{"formula": "InBi", "sg": "R-3m, #166", "xc": "LDA", "conventional cell volume (hexagonal axes, Z = 3) [Å³]": 169.5}
{"formula": "LuInGa2O6", "sg": "P-3m1, #164", "xc": "MACE-MPA-0 (machine-learned potential)", "conventional cell volume [Å³]": 120.5, "number of atoms in the cell": 10}
{"formula": "Li2Zn2AsP", "sg": "P-4m2", "xc": "SCAN", "conventional cell volume [Å³]": 97.08, "number of formula units Z": 1}
{"formula": "ZnGeN2", "sg": "R3m, #160", "xc": "PBE", "conventional cell volume (hexagonal axes) [Å³]": 143.3, "number of formula units Z": 3}
{"formula": "PdPtI4", "sg": "C2/c, #15", "xc": "HSE06+D3", "conventional cell volume [Å³]": 724.1, "number of formula units Z": 4, "volume per atom [Å³]": 30.17}
{"formula": "YOs2", "sg": "Fd-3m", "xc": "PBEsol", "conventional cell volume [Å³]": 421.9, "number of formula units Z": 8, "volume per atom [Å³]": 17.58}
{"formula": "Fr3CsBrCl3", "sg": "Amm2, #38", "xc": "PET-MAD-S 1.6 (machine-learned potential)", "conventional cell volume [Å³]": 738.1, "number of formula units Z": 2}
{"formula": "Cs2AgMnF6", "sg": "Fm-3m, #225", "xc": "PBEsol", "conventional cell volume (Z = 4) [Å³]": 664.8, "volume per atom [Å³]": 16.62}
{"formula": "InAlSbAs", "sg": "P3m1", "xc": "optB86b-vdW", "conventional cell volume [Å³]": 117.2, "number of formula units Z": 1}
{"formula": "AgScS2", "sg": "C2, #5", "xc": "r2SCAN", "conventional cell volume (8 atoms) [Å³]": 158.4}
{"formula": "NaLi2NiGe3", "sg": "Cmcm, #63", "xc": "r2SCAN+rVV10", "conventional cell volume [Å³]": 523.3, "number of atoms in the cell": 28}
{"formula": "AgAsS", "sg": "Pnma, #62", "xc": "SG4", "conventional cell volume (Z = 4) [Å³]": 270.9}
{"formula": "RuCu2Zn5", "sg": "I4/mmm, #139", "xc": "r2SCAN", "conventional cell volume (16 atoms) [Å³]": 206.9}
{"formula": "YRu", "sg": "Pm-3m", "xc": "WC", "conventional cell volume [Å³]": 38.11, "number of atoms in the cell": 2}
{"formula": "SrCaVO4", "sg": "I4mm, #107", "xc": "MACE-MPA-0 (machine-learned potential)", "conventional cell volume (Z = 2) [Å³]": 183.8}
{"formula": "Cs6Br5Cl", "sg": "P-62m, #189", "xc": "r2SCAN", "conventional cell volume (12 atoms) [Å³]": 573.1}
{"formula": "pyrochlore Pr2Sn2O7", "xc": "HSE06", "conventional cell volume [Å³]": 1207, "number of formula units Z": 8}
{"formula": "trigonal LiNbO3", "xc": "r2SCANh", "conventional cell volume (hexagonal axes, 30 atoms) [Å³]": 314.7, "volume per atom [Å³]": 10.49}
{"formula": "AuRe8Te8Se8Cl31", "sg": "P1, #1", "xc": "HSE06+D3", "conventional cell volume (56 atoms) [Å³]": 1472, "volume per atom [Å³]": 26.29}
{"formula": "Na2AuTl", "sg": "P63/mmc", "xc": "r2SCAN", "conventional cell volume (8 atoms) [Å³]": 197.1}
{"formula": "IrGa2", "sg": "Fm-3m", "xc": "r2SCAN+rVV10", "conventional cell volume (Z = 4) [Å³]": 201.1}
{"formula": "SrRu2Ge2", "sg": "I4/mmm, #139", "xc": "LAK", "conventional cell volume [Å³]": 200.6, "number of formula units Z": 2}
{"formula": "K3MgZn2Sb3O12", "sg": "C2, #5", "xc": "PBEsol", "conventional cell volume (Z = 2) [Å³]": 794.0, "volume per atom [Å³]": 18.91}
{"formula": "Ba12Ga3O5", "sg": "Ia-3d, #230", "xc": "HSE06+D3", "conventional cell volume (Z = 8) [Å³]": 5160}